BaCaF4 [P4/mmm] by DFT (r2SCAN) => bulk modulus 72 GPa
TaAs (tantalum monoarsenide) [I41md] by DFT (r2SCAN) => thermal expansion at 300 K (a) 6.2 ppm/K, thermal expansion at 300 K (b) 6.2 ppm/K, thermal expansion at 300 K (c) 5.7 ppm/K
Au7In2Ga2 [C2/m] by DFT (r2SCAN) (remark: doubtful: it includes the strain energy of another functional's geometry) => formation energy -0.17 eV per atom
MgZrCuAu [F-43m] by DFT (r2SCAN) => interband ε2 (3 eV) 8.6, interband ε2 (5 eV) 9.3
Ge3As2Te6 [R3m], electron carriers by r2SCAN+SOC (remark: The undoped crystal's own electrons and holes change the coefficient by 10 μV/K or more up to 10²⁰ per cm³ at 300 K, up to 10²⁰ at 600 K and up to 10²¹ at 900 K, and the second set's often at heavier doping and lower temperature too. Those values, of which some even have their sign reversed, hang on the overlap, and on giving electrons and holes the same relaxation time. r2SCAN can close a real gap. HSE06 gives these bands no gap) => Seebeck coefficient at 600 K (doping 1e+18 per cm³) 36 μV/K, Seebeck coefficient at 600 K (doping 1e+19 per cm³) 34 μV/K
Na2ZnS2 [Ibam] by DFT (r2SCAN) => bulk over shear modulus 2.25, longitudinal sound speed 4.51 km/s, transverse sound speed 2.38 km/s, mean sound speed 2.66 km/s, Debye temperature 288 K, minimum lattice thermal conductivity 0.68 W/(m K)
La2CeN3 [C2/c] by DFT (r2SCAN) => formation energy -1.59 eV per atom
BSeF [P21/m] by r2SCAN+rVV10 => distance to the next valence band 0.00 eV
C15H16INO [P-1] by r2SCAN+rVV10 => electron density of states mass 4.0 m_e, effective density of conduction states at 300 K 2e+20 per cm³, distance to the next conduction band 0.00 eV, hole mass 9.7 m_e, hole density of states mass 8.6 m_e, effective density of valence states at 300 K 6.4e+20 per cm³
CeY4S7 [Cm] by DFT (r2SCAN) (remark: the magnetic order is undecided) => largest atomic moment 1.03 μB, magnetisation 0.04 T, size of the spin polarisation at Fermi level 43 %
LaIn(PO4)2 [P-3] by DFT (r2SCAN) => quadrupole coupling size (In) 146 MHz, highest NQR line (In) 24.4 MHz, field gradient Vzz (P) -1.17 ×10²¹ V/m², field gradient's asymmetry (P) 0.00
MnCo3Pt4 [Pmma] by DFT (r2SCAN) => volume 13.7 Å³ per atom